Crystal  Symmetry  Theory  Computed band gap [eV]
monoclinic O4STe  Cc  HSE06 hybrid DFT  4.21